First-principles data

| Formula | Symmetry | Case | Functional | RPA-corrected nitrogen vacancy formation energy [eV] |
|---|---|---|---|---|
| antiperovskite Mn3InN | Pm-3m | neutral N vacancy | r²SCAN with the RPA's correction | 1.39 |